Calculated properties

Na2Ca2OsO6 in C2/m
functional: r²SCAN
hole mass (along a): 3.0 m_e
hole mass (along b): 16 m_e

CrGe4 in #229
functional: r²SCAN
density: 6.08 g/cm³
energy above competing phases: 287 meV/atom
cohesive energy: 3.52 eV/atom
states at Fermi level: 0.49 per eV per atom

AlPd5Sn in #123
functional: r²SCAN
absorption of a small sphere in water (400 to 700 nm): 17 μm²/μm³
absorption of a small sphere in water (700 to 1350 nm): 3.9 μm²/μm³

monolayer MoxW1−xSe2 (x = 0.75) stacked on monolayer WTeSe
functional: r2SCAN+rVV10
binding energy: 17.45 meV/Å²
spacing: 3.535 Å
interface dipole: 0.001 eV

U2(C2O4)F6·2H2O in #15
functional: r2SCAN+U
bulk modulus: 53 GPa

InGaSb2(001) (P-4m2) [zincblende (100)] covered by SrH2(001) (Pnma)
functional: r2SCAN+rVV10
shortest distance across: 1.69 Å

amorphous Co80B10Si10
functional: r²SCAN
remark: a learned potential made the glass
density: 8.156 g/cm³
mean coordination: 12.28
mean bond length: 2.451 Å
formation energy: -0.010 eV/atom

fcc Au, migration of the W(Au)–V(Au) pair
functional: r²SCAN
migration barrier (in all three dimensions): 1.47 eV
top of the highest hop in which the guest moves: 1.47 eV
activation energy of diffusion: 1.82 eV
vacancy formation energy: 0.46 eV
solute-vacancy binding energy (positive if they attract): 0.11 eV

Ba3MgSi2 in #72
functional: r²SCAN
mean on site force constant (Ba): 51 N/m
mean on site force constant (Mg): 54 N/m
mean on site force constant (Si): 61 N/m

In2MoO8Te in #65
functional: r²SCAN
colour CIELAB (L*): 54
colour CIELAB (a*): 14
colour CIELAB (b*): 17
colour CIELAB (C*): 22

Cr4FeV5 in #123
functional: r²SCAN
resistivity times mean free path along worst axis: 13.8 ×10⁻¹⁶ Ω m²
spin polarisation of current: -33 %

X2-O5Sc2Si in #15, positive charge carriers (holes)
functional: HSE06 with spin–orbit coupling
Seebeck coefficient at 600 K (doping 1e+18 per cm³): 768 μV/K
Seebeck coefficient at 600 K (doping 1e+19 per cm³): 570 μV/K
Seebeck coefficient at 600 K (doping 1e+20 per cm³): 371 μV/K
Seebeck coefficient at 600 K (doping 1e+21 per cm³): 166 μV/K

ordered CrS1.5Se0.5 in #156, at a pressure of 2 GPa
functional: HSE06+D3(BJ)
calculated band gap: 0.6 eV

Br2CdI4InRb in #5, +1.5% biaxial (001) strain at constant perpendicular cell length
functional: vdW-DF2
remark: doubtful: it relaxed to a cell whose proportions differ from the given one's by over 8%
energy relative to the unstrained cell: 2.000 meV/atom
mean in-plane stress, positive in tension: 0.530 GPa

BaO3Te in #11, point defect N(O), crystallographic site 2e, x/a = 0.85, y/b = 0.25, z/c = 0.89
functional: r2SCAN with HSE06 band edges
remark: further charges may be stable
unpaired electrons (charge +3): 2
unpaired electrons (charge +1): 0.00
unpaired electrons (charge 0): 1
unpaired electrons (charge -1): 0.00

Bi2O6Zn in #162
functional: r²SCAN
nearest neighbours (Bi–O): 2.12 Å
nearest neighbours (Zn–O): 2.16 Å